Computed values

crystal	space group	method	remark	result
La4Cr4SeS	C2/m, No. 12	r²SCAN+rVV10	not the ground state; doubtful	cell volume V 462.8 Å³; number of formula units Z 2; volume per atom 23.14 Å³
Pt10NiPd	Cm, No. 8	DFT-PBEsol	-	cell volume V 354.3 Å³; number of formula units Z 2
NiZnAl2	Fm-3m, No. 225	DFT-r2SCAN	-	cell volume V 208.8 Å³; number of formula units Z 4; volume per atom 13.05 Å³
CoAl5	P-3m1, No. 164	EAM (force field)	-	cell volume V (Z = 1) 90.19 Å³; volume per atom 15.03 Å³
gold(II) sulfate	C2/c, No. 15	DFT-r2SCAN	-	cell volume V 344.6 Å³; number of formula units Z 4; volume per atom 14.36 Å³
Ti4PdPt3Ge4	P-43m, No. 215	rev-vdW-DF2	-	cell volume V 213.5 Å³; number of atoms in the cell 12; volume per atom 17.79 Å³
BaSbAsO6	P312, No. 149	PET-OMAD-S+D3(BJ) (machine-learned potential)	-	cell volume V (9 atoms) 130.9 Å³
TaZn3	Pm-3m, No. 221	DFT-PBEsol	-	cell volume V 57.84 Å³; number of formula units Z 1
L10 iron palladium	-	CHGNet 0.3.0 (machine-learned potential)	doubtful: it relaxed to a cell whose proportions differ from the given one's by over 8%	cell volume V 27.73 Å³; number of atoms in the cell 2; volume per atom 13.86 Å³
Cr2CoP	I-42m	DFT-PBE	-	cell volume V 357.1 Å³; number of atoms in the cell 32; volume per atom 11.16 Å³
1T-WS2	P-3m1	rVV10	-	cell volume V 55.67 Å³; number of formula units Z 1
ZnNi2Cu3	P6/mmm	r²SCAN+rVV10	-	cell volume V (Z = 1) 74.32 Å³
Nb5Te	Cmmm, No. 65	DFT-r2SCAN	-	cell volume V 222.0 Å³; number of atoms in the cell 12
V4GeSiN2	P-6m2, No. 187	DFT-r2SCAN	-	cell volume V 90.46 Å³; number of formula units Z 1
AgCu	P3m1, No. 156	DFT (LDA)	-	cell volume V 54.51 Å³; number of formula units Z 2; volume per atom 13.63 Å³
Nb2PdSi2	Immm, No. 71	DFT-HSE06	-	cell volume V (Z = 2) 150.7 Å³; volume per atom 15.07 Å³
EuAg2Si2	I4/mmm, No. 139	PET-OMat-S (machine-learned potential)	-	cell volume V (10 atoms) 196.8 Å³; volume per atom 19.68 Å³
Sc2GeSnO6	R3, No. 146	DFT-r2SCAN	-	cell volume V (hexagonal axes) 374.5 Å³; number of atoms in the cell 30
CsAlSeS	Ama2, No. 40	r²SCAN50	-	cell volume V (Z = 4) 574.5 Å³
Ca2Cu2OI5	C2/m	r²SCAN+rVV10	-	cell volume V 1202 Å³; number of atoms in the cell 40
CsTl2NbTeSe3	Cm	DFT-r2SCAN	-	cell volume V 579.5 Å³; number of formula units Z 2; volume per atom 36.22 Å³
WSSe	P-3m1, No. 164	GFN1-xTB (tight binding)	-	cell volume V 107.7 Å³; number of formula units Z 2; volume per atom 17.94 Å³
SiP2	R3	r²SCAN+rVV10	-	cell volume V (hexagonal axes, 36 atoms) 568.8 Å³
Mg2Ag4Si2SeS7	Pm, No. 6	DFT-PBEsol	-	cell volume V 342.0 Å³; number of formula units Z 1; volume per atom 21.38 Å³
CsKPbCl4	I4mm, No. 107	r²SCAN+rVV10	-	cell volume V 512.7 Å³; number of atoms in the cell 14; volume per atom 36.62 Å³
Ti3C2O	P-3m1, No. 164	DFT-r2SCAN	-	cell volume V 60.54 Å³; number of formula units Z 1
vanadium(IV) oxide	I4/mmm, No. 139	DFT-PBEsol	-	cell volume V (Z = 8) 555.1 Å³; volume per atom 23.13 Å³
In5GaN3Sb3	P3m1, No. 156	MACE-MPA-0 (machine-learned potential)	-	cell volume V 268.2 Å³; number of atoms in the cell 12; volume per atom 22.35 Å³
ordered Sc0.5In0.5N	P4/nmm, No. 129	DFT-r2SCAN	-	cell volume V (8 atoms) 96.13 Å³
FrLuTe2	P63/mmc	DFT-PBEsol	-	cell volume V (8 atoms) 298.2 Å³
SiWS5	I4mm	DFT-PBEsol	-	cell volume V 400.9 Å³; number of formula units Z 2; volume per atom 28.64 Å³
BaNiH3	P63/mmc, No. 194	DFT-r2SCAN	-	cell volume V (10 atoms) 125.6 Å³